Formula; Space group; Theory; Result
NbVIr6; P-6m2, No. 187; r2SCAN+SOC; "cell volume V 114.6 Å³; number of atoms in the cell 8"
tetragonal Heusler Rh2FeSn; -; PBE; "unit-cell volume 121.9 Å³; number of formula units Z 2"
CrVO3; P-1, No. 2; r2SCAN+U; "unit-cell volume 101.8 Å³; number of formula units Z 2"
LiMnVO4; Cmcm, No. 63; PBE; volume of the conventional unit cell (Z = 4) 318.6 Å³
TiNbWAl5; P4/mmm; r2SCAN; "cell volume 126.2 Å³; number of atoms in the cell 8"
Sc4Al2O; I4/mmm, No. 139; r2SCAN; "conventional cell volume 271.6 Å³; number of formula units Z 2"
europium iron garnet (Eu3Fe5O12); -; PBE0; conventional cell volume (160 atoms) 1944 Å³
In2GaAlO6; Cm; PBEsol; "conventional cell volume 232.1 Å³; number of formula units Z 2"
Li8SnAs; P6/mmm, No. 191; PBE; "cell volume V 195.6 Å³; number of atoms in the cell 10; volume per atom 19.56 Å³"
Li2Sb2O3Te3; R3; MACE-MPA-0 (machine-learned potential); "cell volume V (hexagonal axes) 670.3 Å³; number of atoms in the cell 30"
ZnAl2; Immm; r2SCAN; "unit cell volume 93.72 Å³; number of atoms in the cell 6"
beta-sodium ferrite; -; HSE06; "unit cell volume (16 atoms) 218.1 Å³; volume per atom 13.63 Å³"